With PET-OMat-S (machine-learned potential), we obtain for L12 TiCo₃ (remark: without LO-TO splitting) a highest zone-center phonon frequency of 289 cm-1.
With r²SCAN, we obtain for Y₂PSe [Pmmn] a formation energy of -2.04 eV/atom.
Calculations on a (010)-oriented BaAg₂Se₂ surface [Pnma] with r²SCAN+rVV10 yield a surface energy of 0.64 J/m2.
With r²SCAN+rVV10, we obtain for Nd3Mg4In4 [Immm] (remark: 4f moments left out) a net magnetic moment of 0.00 μB/atom.
With r²SCAN, we obtain for ScRu₄Ga₃ [Pmmm] (remark: the magnetic order is undecided) a largest atomic moment of 0.54 μB, a magnetisation of 0.11 T, a size of the spin polarisation at Fermi level of 32 % and a lead of parallel spins over the best other order of 4 meV per magnetic atom.
Calculations on FePt₂Cu [I4/mmm] with r²SCAN yield a shear modulus of 83.7 GPa, a Young's modulus of 223 GPa, a Poisson ratio of 0.33, a density of 15.5 g/cm³, a hydrostatic bulk modulus of 221 GPa and a universal anisotropy index of 1.1. Experimentally, FePt2Cu (tulameenite, P4/mmm) has a density of 15.6 g/cm³ (calculated from lattice constants, X-ray cell).
Calculations on Sc2(SeO4)3 [P21/c] with r²SCAN yield a gap slope with pressure of 65.4 meV/GPa, a computed gap slope with log volume of -2.11 eV, a computed least direct gap slope with log volume of -2.11 eV and a hydrostatic bulk modulus of 32.2 GPa.
With r²SCAN + spin-orbit coupling, we obtain for negative charge carriers (e⁻) in BaSr₂As₄ [Fdd2] (remark: The undoped crystal's own electrons and holes change the coefficient by 10 μV/K or more up to 10¹⁹ per cm³ at 900 K, and the second set's often at heavier doping and lower temperature too. Those values hang on the gap, and on giving electrons and holes the same relaxation time. r2SCAN usually makes a gap too narrow. HSE06 gives these bands a gap of 1.11 eV) a highest power factor over relaxation time (300 K) of 5.7 ×10¹⁰ W/(m K² s), a highest power factor over relaxation time (600 K) of 16 ×10¹⁰ W/(m K² s) and a highest power factor over relaxation time (900 K) of 28 ×10¹⁰ W/(m K² s).
Calculations on CaIr₂P₂ [P3₂21] with r²SCAN yield a highest phonon frequency of 546 cm-1, a mean phonon frequency of 234 cm-1, a Debye temperature of the mean phonon frequency of 448 K, a widest phonon gap of 85 cm-1, a zero point energy of 43.4 meV/atom and an isochoric specific heat at 298 K of 0.225 J/(g K).
With r²SCAN, we obtain for Nb₂CoSi₂ [Immm] a net magnetic moment of 0.08 μB/atom.
With r²SCAN+rVV10, we obtain for GeTeSe [P2₁/m] an interband ε2 (0.5 eV) of 27, an interband ε2 (0.75 eV) of 30, an interband ε2 (1 eV) of 19, an interband ε2 (1.25 eV) of 24, an interband ε2 (1.5 eV) of 28 and an interband ε2 (2 eV) of 20.
With r²SCAN shifted to the HSE06 gap, we obtain for TlAsClF₃ [P1̄] an onset of direct absorption at 1 per μm of 5.10 eV, a computed onset above band gap of 0.23 eV, an onset of direct absorption at 10 per μm of 5.35 eV, a direct absorption at 589 nm of 0.00 per μm and an efficiency of an ideal solar cell 0.5 μm thick by direct absorption of 0.0 %.
Calculations on a substitutional bromine impurity at the selenium site in CuTiPSe₅ [P1̄] (site 2i at 0.06 0.23 0.53, in the growth that favours it most) with r²SCAN+rVV10 with HSE06 band edges yield a formation energy with Fermi level at valence band top (charge +1) of 0.62 eV, a formation energy with Fermi level at valence band top (charge 0) of 0.89 eV and a formation energy with Fermi level at valence band top (charge -1) of 1.98 eV.
With HSE, we obtain for a substitutional aluminum impurity at the lanthanum site paired with the oxygen self-interstitial in hexagonal lanthanum(III) oxide [P3̄m1] a transition level above valence band (+1/0) of 1.09 eV, a transition level below conduction band (+1/0) of 4.21 eV, a transition level above valence band (0/-2) of 1.99 eV and a transition level below conduction band (0/-2) of 3.31 eV.
Calculations on CaLaIr₂Ga [Imm2] with r²SCAN yield a mean Bader basin volume (Ca) of 13.4 Å³, a mean Bader basin volume (La) of 21.8 Å³, a mean Bader basin volume (Ir) of 26.8 Å³ and a mean Bader basin volume (Ga) of 17.6 Å³.
Calculations on Ca₂Pt₄Zn₃ [Cmce] with r²SCAN yield an electrons per atom (filled shells, Pt 5d) of 9.4, a band centre from the Fermi level (filled shells, Pt 5d) of -3.09 eV, an electrons per atom (filled shells, Zn 3d) of 10 and a band centre from the Fermi level (filled shells, Zn 3d) of -7.25 eV.